DFT results

With MACE-MPA-0 (machine-learned potential), we obtain for intermetallic Co₂GaAl [P4/mmm] a unit cell volume of 47.04 Å³ and a number of atoms in the cell of 4.

With PBE+D3(BJ), we obtain for CdSnPSb [R3m] a unit cell volume (hexagonal axes, Z = 3) of 360.5 Å³ and a volume per atom of 30.04 Å³.

Calculations on intermetallic Pt₃Ir₂Al [Cmmm] with HSE yield a volume of the unit cell (24 atoms) of 347.5 Å³.

With r2SCAN+rVV10, we obtain for TlIF₆ [R3̄] a unit cell volume (hexagonal axes, Z = 3) of 444.5 Å³.

Calculations on WMoS2Se2 [P3m1] with PET-OMat-S+D3(BJ) (machine-learned potential) yield a unit cell volume of 223.4 Å³ and a number of atoms in the cell of 12.

Calculations on CdZn3S2Se2 [P3m1] with vdW-DF2 yield a unit cell volume of 197.5 Å³ and a number of formula units Z of 1.

With r²SCAN, we obtain for cobalt germanide (Co₇Ge) [Pmm2] a unit cell volume of 88.06 Å³, a number of atoms in the cell of 8 and a volume per atom of 11.01 Å³.

With PET-OMat-S+D3(BJ) (machine-learned potential), we obtain for Be₂Hg₆S₅Se₃ [P3m1] a unit cell volume of 381.9 Å³ and a number of formula units Z of 1.

Calculations on AlAsO₄ (aluminum orthoarsenate) [C222₁] with SCAN0 yield a cell volume V (24 atoms) of 365.1 Å³ and a volume per atom of 15.21 Å³.

With r²SCAN, we obtain for intermetallic Cu₃Ga [Fm3̄m] a conventional cell volume (16 atoms) of 194.5 Å³.

Calculations on In4GaN2As3 [R3m] with PET-OMat-S (machine-learned potential) yield a cell volume V (hexagonal axes) of 688.1 Å³ and a number of atoms in the cell of 30.

Calculations on intermetallic Rh₃Co₄Ti [Pmm2] with GGA-PBEsol yield a cell volume of 96.64 Å³, a number of atoms in the cell of 8 and a volume per atom of 12.08 Å³.

With r2SCAN+rVV10, we obtain for CsK2Cd2Cl7 [I4/mmm] a volume of the unit cell (24 atoms) of 694.6 Å³.

With DFT-LDA, we obtain for gallium magnesium germanide (GaMg₂Ge) [R3m] a unit cell volume (hexagonal axes) of 250.8 Å³ and a number of formula units Z of 3.

With PET-OMat-S (machine-learned potential), we obtain for intermetallic FePt₄Zn [P4/mmm] a cell volume (6 atoms) of 88.43 Å³.

Calculations on alpha-sodium aluminum dioxide with r²SCAN yield a unit cell volume (hexagonal axes) of 112.2 Å³ and a number of atoms in the cell of 12.